Calculated properties

HSE06 run on tetragonal FeRu5Si4 [P4/mmm, tetragonal] (remark: not the ground state) finished: conventional cell volume (10 atoms) = 123.9 Å³, volume per atom = 12.39 Å³
PET-OMAD-S (machine-learned potential) run on ordered chalcopyrite P2SnZn finished: conventional cell volume = 356.4 Å³, number of formula units Z = 4
PBEsol run on tetragonal Ba4CuMg3 [P4/mmm, tetragonal] finished: conventional cell volume = 289.8 Å³, number of formula units Z = 1
r²SCAN+rVV10 run on monoclinic Cs3Se4U [P2/c, monoclinic] finished: conventional cell volume (16 atoms) = 614.6 Å³
PBEsol run on arsenopyrite-type RuSSb finished: conventional cell volume (12 atoms) = 216.6 Å³
PET-MAD-S 1.6 (machine-learned potential) run on CsCl-type AuSc finished: conventional cell volume = 39.10 Å³, number of atoms in the cell = 2
PBE run on trigonal AuCu2In [P-3m1, trigonal] finished: conventional cell volume (4 atoms) = 66.67 Å³
r²SCAN run on monoclinic Au3Ir2 [P21/c, monoclinic] finished: conventional cell volume (80 atoms) = 1302 Å³, volume per atom = 16.27 Å³
PBE run on monoclinic CGe3 [C2/m, monoclinic] finished: conventional cell volume = 278.7 Å³, number of formula units Z = 4, volume per atom = 17.42 Å³
PET-OMat-S (machine-learned potential) run on tetragonal Cu2S4SiSr [I-42m, tetragonal] finished: conventional cell volume (16 atoms) = 321.1 Å³
r²SCAN run on tetragonal As2LuNi4 [P42/mnm, tetragonal] finished: conventional cell volume = 189.4 Å³, number of formula units Z = 2
HISS run on orthorhombic MgPd5 [Cmmm, orthorhombic] finished: conventional cell volume (12 atoms) = 181.3 Å³, volume per atom = 15.11 Å³